Calculated properties

## Ni3InBi [P-6m2]
MACE-MPA-0 (machine-learned potential) results
unit cell volume: 84.24 Å³
number of atoms in the cell: 5

## ScIn2Al2N5 [R3m]
PBE results
unit cell volume (hexagonal axes): 409.3 Å³
number of atoms in the cell: 30